{"compound": "NaCo2FeF8", "space_group": "Cmmm", "method": "r2SCAN+U", "net moment per formula unit [μB]": 0.00}
{"compound": "La2NiGaO6", "space_group": "P21/c", "method": "r2SCAN+U", "net moment per formula unit [μB]": 1.0}
{"compound": "BaUIr2", "space_group": "R-3m", "method": "HSE", "net moment per formula unit [μB]": 1.8}
{"compound": "La3Ga", "space_group": "Pm-3m", "method": "r2SCANh", "net moment per formula unit [μB]": 0.00}
{"compound": "LiYF4", "space_group": "P4/nbm", "method": "r²SCAN", "net moment per formula unit [μB]": 0.00}
{"compound": "MnSiO3", "space_group": "P21/c", "method": "r2SCAN+D4", "remark": "in its own antiferromagnetic order", "net moment per formula unit [μB]": 0.00}
{"compound": "BiMn2O5", "space_group": "Pbam", "method": "optB88-vdW", "remark": "in its own antiferromagnetic order", "net moment per formula unit [μB]": 0.00}
{"compound": "CeMg2ZnIn3", "space_group": "Fmm2", "method": "GGA-PBE", "net moment per formula unit [μB]": 0.00}
{"compound": "K3CeBi2Te6", "space_group": "C2/m", "method": "r2SCAN+rVV10", "net moment per formula unit [μB]": 1.00}
{"compound": "EuCdGeS4", "space_group": "Ama2", "method": "BLYP", "remark": "in its own antiferromagnetic order", "net moment per formula unit [μB]": 0.00}
{"compound": "CuZn(OH)3Cl", "space_group": "P21/m", "method": "r2SCAN+rVV10", "net moment per formula unit [μB]": 0.00}
{"compound": "Rb2VF2Cl4", "space_group": "C2/m", "method": "LDA+U", "remark": "other calculations of this phase find no net moment", "net moment per formula unit [μB]": 1.00}
{"compound": "MnFe4O8", "space_group": "C2/m", "method": "r2SCAN+U", "net moment per formula unit [μB]": 3.00}
{"compound": "TlAgBi2SnSe5", "space_group": "R3m", "method": "r2SCAN+rVV10", "net moment per formula unit [μB]": 0.00}
{"compound": "YbAg3", "space_group": "Pmmn", "method": "GGA-PBE", "net moment per formula unit [μB]": 0.00}
{"compound": "NO2", "space_group": "Cmc21", "method": "r2SCAN+D4", "net moment per formula unit [μB]": 0.00}